| crystal | space group | theory | molar heat capacity at constant volume at 50 K [J/(mol K)] | molar heat capacity at constant volume at 100 K [J/(mol K)] | molar heat capacity at constant volume at 200 K [J/(mol K)] | molar heat capacity at constant volume at 298 K [J/(mol K)] | molar heat capacity at constant volume at 600 K [J/(mol K)] | molar heat capacity at constant volume at 1000 K [J/(mol K)] |
|---|---|---|---|---|---|---|---|---|
| Sc3GeN | P4/mbm, #127 | r2SCAN meta-GGA | 21.5 | 57.0 | 94.0 | 108.5 | 120.0 | 123.0 |
| NbNiGe | Pnma | r2SCAN meta-GGA | 15.0 | 41.4 | 63.0 | 69.0 | 73.2 | 74.4 |
| Ca3Ga2Ge3O12 | Ia-3d | r2SCAN meta-GGA | 34 | 134 | 288 | 370 | 458 | 484 |
| Al2SeO6 | Pnnm, #58 | r2SCAN meta-GGA | 5.4 | 30.6 | 96.3 | 143.1 | 198.0 | 214.2 |
| SnWO4 | P2_1/c, #14 | r2SCAN meta-GGA | 28.8 | 58.2 | 95.4 | 115.2 | 138.6 | 145.2 |
| Li2MgGeO4 | Pmn21 | r2SCAN meta-GGA | 11.2 | 40.8 | 102.4 | 140.0 | 180.8 | 192.0 |
| Ba3Bi2 | P-3m1, #164 | r²SCAN+rVV10 | 91.0 | 114.5 | 122.0 | 123.5 | 124.5 | 124.5 |
| LaDy3S6 | P21/m | r2SCAN meta-GGA | 67 | 147 | 213 | 232 | 245 | 248 |